Calculated properties

Task: estimate the r²SCAN result for cubic Ba3NAs (space group Pm-3m) (remark: doubtful: two programs disagree under PBEsol).
Answer: unit cell volume (5 atoms) 158.6 Å³

Q: What does PET-OMat-S (machine-learned potential) give for trigonal Cd3STe2 (space group P3m1)?
A: The unit cell volume (Z = 1) is 196.6 Å³.